Calculated properties

Y2NiPt (space group Pmc21) was studied in r²SCAN, where its Ni–Pt nearest-neighbor distance equals 2.66 Å, its Y–Ni nearest-neighbor distance equals 2.90 Å and its Y–Pt nearest-neighbor distance equals 2.92 Å.

BaFeAsF (space group P4/nmm, #129) was studied in r²SCAN, where its Fe–As nearest-neighbor distance equals 2.48 Å and its Ba–F nearest-neighbor distance equals 2.62 Å.

Within r2SCAN+U, Li2CuCo(PO4)2 (space group P21/m, #11) is found to have a P–O nearest-neighbor distance of 1.52 Å, a Cu–O nearest-neighbor distance of 1.94 Å, a Co–O nearest-neighbor distance of 2.05 Å and a Li–O nearest-neighbor distance of 2.10 Å.

Within r²SCAN, LaRuSn (space group Pnma) is found to have a La–Ru nearest-neighbor distance of 2.44 Å and a Ru–Sn nearest-neighbor distance of 2.79 Å.

SmZn2Al2 (space group I4/mmm, #139) was studied in r²SCAN, where its Zn–Zn nearest-neighbor distance equals 2.40 Å, its Zn–Al nearest-neighbor distance equals 2.56 Å and its Sm–Zn nearest-neighbor distance equals 3.16 Å.

Within r²SCAN, Pd8Zn2Se (space group Immm, #71) is found to have a Pd–Se nearest-neighbor distance of 2.42 Å, a Pd–Zn nearest-neighbor distance of 2.66 Å and a Pd–Pd nearest-neighbor distance of 2.68 Å.

Bi12GaO20 (space group I23, #197) was studied in r²SCAN, where its Ga–O nearest-neighbor distance equals 1.87 Å and its Bi–O nearest-neighbor distance equals 2.07 Å.

TlCuPuSeS2 (space group P21/m, #11) was studied in r2SCAN+rVV10, where its Cu–S nearest-neighbor distance equals 2.32 Å, its Cu–Se nearest-neighbor distance equals 2.45 Å, its Pu–S nearest-neighbor distance equals 2.69 Å and its Tl–S nearest-neighbor distance equals 3.24 Å.

Y3Rh2PtIn3 (space group P-62m, #189) was studied in r²SCAN, where its Pt–In nearest-neighbor distance equals 2.77 Å, its Rh–In nearest-neighbor distance equals 2.82 Å and its Y–Rh nearest-neighbor distance equals 3.01 Å.

Within r²SCAN, MgZrCuAg (space group F-43m, #216) is found to have a Mg–Ag nearest-neighbor distance of 2.84 Å, a Mg–Cu nearest-neighbor distance of 2.84 Å and a Zr–Cu nearest-neighbor distance of 2.84 Å.

K2AcPuTe4 (space group P2/m, #10) was studied in r2SCAN+rVV10, where its Pu–Te nearest-neighbor distance equals 3.18 Å, its Ac–Te nearest-neighbor distance equals 3.31 Å and its K–Te nearest-neighbor distance equals 3.47 Å.

Within r²SCAN, Co3Ni2Ga3 (space group Pm, #6) is found to have a Co–Ga nearest-neighbor distance of 2.43 Å, a Ni–Ga nearest-neighbor distance of 2.45 Å and a Co–Co nearest-neighbor distance of 2.47 Å.

Within r²SCAN, ScAm6O12 (space group R-3, #148) is found to have a Sc–O nearest-neighbor distance of 2.13 Å and an Am–O nearest-neighbor distance of 2.24 Å.

Ba2Pd6ZnSn (space group C2/m, #12) was studied in r²SCAN, where its Pd–Zn nearest-neighbor distance equals 2.56 Å, its Pd–Sn nearest-neighbor distance equals 2.62 Å and its Ba–Pd nearest-neighbor distance equals 3.28 Å.

Ba2AuGa2 (space group C2/c) was studied in r²SCAN, where its Ga–Ga nearest-neighbor distance equals 2.62 Å, its Au–Ga nearest-neighbor distance equals 2.68 Å and its Ba–Ga nearest-neighbor distance equals 3.41 Å.

ZnFe5O8 (space group F-43m) was studied in r²SCAN, where its Fe–O nearest-neighbor distance equals 1.90 Å and its Zn–O nearest-neighbor distance equals 1.95 Å.

KZnUTe3 (space group P21/m, #11) was studied in r2SCAN+rVV10, where its Zn–Te nearest-neighbor distance equals 2.61 Å, its U–Te nearest-neighbor distance equals 3.13 Å and its K–Te nearest-neighbor distance equals 3.48 Å.

Ni5(SeO3)4Br2 (space group P-1, #2) was studied in r2SCAN+U, where its Se–O nearest-neighbor distance equals 1.70 Å, its Ni–O nearest-neighbor distance equals 2.01 Å and its Ni–Br nearest-neighbor distance equals 2.67 Å.

Within r2SCAN+rVV10, KNaThBr6 (space group P-31c, #163) is found to have a Th–Br nearest-neighbor distance of 2.85 Å, a Na–Br nearest-neighbor distance of 2.93 Å and a K–Br nearest-neighbor distance of 3.23 Å.

Within r²SCAN, La4AlSn3 (space group Pmm2) is found to have an Al–Sn nearest-neighbor distance of 2.83 Å, a Sn–Sn nearest-neighbor distance of 2.99 Å, a La–Sn nearest-neighbor distance of 3.33 Å and a La–Al nearest-neighbor distance of 3.34 Å.

Within r²SCAN, La6Ru2Zn (space group C2/m) is found to have a La–Ru nearest-neighbor distance of 2.42 Å and a La–Zn nearest-neighbor distance of 3.12 Å.

Within r²SCAN, Ba4Bi3InO12 (space group Im-3m, #229) is found to have a Bi–O nearest-neighbor distance of 2.14 Å, an In–O nearest-neighbor distance of 2.16 Å and a Ba–O nearest-neighbor distance of 3.04 Å.

PuBO3 (space group P21/m, #11) was studied in r²SCAN, where its B–O nearest-neighbor distance equals 1.37 Å and its Pu–O nearest-neighbor distance equals 2.35 Å.

RbNiPaS3 (space group Cmcm, #63) was studied in r²SCAN, where its Ni–S nearest-neighbor distance equals 2.26 Å, its Pa–S nearest-neighbor distance equals 2.65 Å and its Rb–S nearest-neighbor distance equals 3.33 Å.

Sc3TaNb2C6 (space group C2/m, #12) was studied in r²SCAN, where its Ta–C nearest-neighbor distance equals 2.22 Å, its Nb–C nearest-neighbor distance equals 2.23 Å and its Sc–C nearest-neighbor distance equals 2.32 Å.

Within r²SCAN, LaCuAl (space group P21/c) is found to have a Cu–Al nearest-neighbor distance of 2.47 Å and a La–Cu nearest-neighbor distance of 2.88 Å.

Within r²SCAN, SrMnIrAs2 (space group I-4m2, #119) is found to have an Ir–As nearest-neighbor distance of 2.49 Å, a Mn–As nearest-neighbor distance of 2.49 Å and a Sr–As nearest-neighbor distance of 3.28 Å.

Ti2Nb3Cu2 (space group C2/m) was studied in r²SCAN, where its Cu–Cu nearest-neighbor distance equals 2.61 Å, its Ti–Cu nearest-neighbor distance equals 2.63 Å, its Nb–Cu nearest-neighbor distance equals 2.64 Å and its Nb–Nb nearest-neighbor distance equals 2.74 Å.

Within r2SCAN+U, HoMn2O5 (space group Pbam) is found to have a Mn–O nearest-neighbor distance of 1.86 Å and a Ho–O nearest-neighbor distance of 2.31 Å.

Within r²SCAN, Mg2Rh5GeB2 (space group P4/mbm, #127) is found to have a Rh–B nearest-neighbor distance of 2.15 Å, a Rh–Ge nearest-neighbor distance of 2.56 Å and a Mg–B nearest-neighbor distance of 2.65 Å.

In4Sn5 (space group C2/m, #12) was studied in r²SCAN, where its Sn–Sn nearest-neighbor distance equals 2.96 Å and its In–Sn nearest-neighbor distance equals 3.01 Å.

Within r²SCAN, Ca2AuZnN (space group P21/m, #11) is found to have a Zn–N nearest-neighbor distance of 1.98 Å, a Ca–N nearest-neighbor distance of 2.39 Å and an Au–Zn nearest-neighbor distance of 2.68 Å.